DFT results

With PBEsol, we obtain for Pb₂TiSnO₆ (lead titanium tin oxide) (space group P4mm, #99) a cell volume V (Z = 1) of 130.3 Å³. With r2SCAN, we obtain for Sr2EuBiO6 (space group P21/c) a cell volume (20 atoms) of 304.2 Å³. With PBEsol, we obtain for Hf3TiW4As8 (space group Cm) a unit cell volume (32 atoms) of 553.5 Å³ and a volume per atom of 17.30 Å³. With PBEsol, we obtain for Ga4Al2N3P3 (space group R3) a volume of the conventional unit cell (hexagonal axes) of 547.1 Å³ and a number of atoms in the cell of 36. Calculations on GeBiTe3 (space group R-3) with rVV10 yield a conventional cell volume (hexagonal axes) of 1043 Å³ and a number of formula units Z of 6. With SevenNet-0 (machine-learned potential), we obtain for FeSi-type osmium monosilicide a unit-cell volume of 110.2 Å³, a number of atoms in the cell of 8 and a volume per atom of 13.77 Å³. With LDA, we obtain for BeCu₂GeS₄ (space group I4̄2m, #121) a cell volume V (Z = 2) of 262.8 Å³ and a volume per atom of 16.43 Å³. Calculations on MgZn₃O₄ (magnesium zinc oxide) (space group P3m1, #156) with PBEsol yield a cell volume V of 189.8 Å³ and a number of formula units Z of 2.